First-principles data

r2SCAN run on fluorite CdF2 in Fm-3m, +2.4% biaxial strain in the (001) plane, other dimensions held finished: mean distance to the nearest neighbour = 2.377 Å, shortest distance from F to its first shell of neighbours = 2.377 Å, longest distance from F to its first shell of neighbours = 2.377 Å